tetragonal TaAu6Sb (P4/mmm)
functional: HSE06
conventional cell volume: 148.7 Å³
number of formula units Z: 1

half-Heusler MgCuSb (F-43m)
functional: r2SCAN
conventional cell volume: 236.8 Å³
number of atoms in the cell: 12
volume per atom: 19.73 Å³

GeN (Pbca)
functional: r2SCAN
conventional cell volume (Z = 8): 221.6 Å³

tetragonal AgCuHgSiS4 (I-4)
functional: r2SCAN
conventional cell volume (Z = 2): 331.1 Å³

Ag6AlSn (Pmm2)
functional: LDA
conventional cell volume: 132.9 Å³
number of formula units Z: 1
volume per atom: 16.62 Å³

B2 CoFe (Pm-3m)
functional: revPBE
conventional cell volume: 23.66 Å³
number of formula units Z: 1

monoclinic HfTi5Mo2Ga4 (C2/m)
functional: HSE06
conventional cell volume: 384.8 Å³
number of atoms in the cell: 24

hexagonal IrCd5 (P-62m)
functional: r2SCAN
conventional cell volume: 113.8 Å³
number of atoms in the cell: 6
volume per atom: 18.97 Å³

UNiP2 (P4/nmm)
functional: PET-OMat-S (machine-learned potential)
conventional cell volume (8 atoms): 126.6 Å³

hexagonal LaFe2Ga (P63/mmc)
functional: r2SCAN
conventional cell volume (Z = 2): 158.8 Å³

CdI2-type NiO2
functional: PET-OMat-S+D3(BJ) (machine-learned potential)
conventional cell volume (3 atoms): 29.96 Å³

tetragonal Ba3AlO4Cl (I4/mcm)
functional: r2SCAN
conventional cell volume: 681.8 Å³
number of atoms in the cell: 36